First-principles data

Within HSE06 level and multiphonon plus radiative capture, with detailed balance, Ca in Ga30In6N36 is found to have a DLTS peak temperature of 261 K.